DFT results

1. half-Heusler LiMgBi (F-43m): DFT-HSE06 volume 25.8 Å³ per atom